Calculated properties

[r2SCAN] tetragonal Cu4 Ni2 Sc1 (I4/mmm): free-carrier plasma energy without interband screening = 4.16 eV, lowest principal unscreened plasma frequency = 3.20 eV, first (lowest) plasmon energy = 11.66 eV, localised surface plasmon Q factor (−ε_1/ε_2) for 633 nm light = 0.31, solar absorptivity of the opaque material = 35 %, light transmittance τ_v of a 10 nm layer = 27 %
[r2SCAN] AuZn6Ga12 (R-3): free-carrier plasma energy without interband screening = 5.28 eV, lowest principal unscreened plasma frequency = 5.12 eV, first (lowest) plasmon energy = 13.54 eV, localised surface plasmon Q factor (−ε_1/ε_2) for 633 nm light = 0.98, solar absorptivity of the opaque material = 19 %, light transmittance τ_v of a 10 nm layer = 11 %
[r2SCAN] orthorhombic As4 Ca2 Cu3 (Ibam): free-carrier plasma energy without interband screening = 3.02 eV, lowest principal unscreened plasma frequency = 2.94 eV, first (lowest) plasmon energy = 15.60 eV, solar absorptivity of the opaque material = 57 %, light transmittance τ_v of a 10 nm layer = 33 %, width of the energy range where the principal components of Re ε differ in sign = 0.00 eV
[r2SCAN+rVV10] hexagonal P1 Pd2 Te2 (P6_3/mmc): free-carrier plasma energy without interband screening = 5.02 eV, lowest principal unscreened plasma frequency = 4.88 eV, first (lowest) plasmon energy = 18.55 eV, localised surface plasmon Q factor (−ε_1/ε_2) for 633 nm light = 0.56, solar absorptivity of the opaque material = 26 %, light transmittance τ_v of a 10 nm layer = 23 %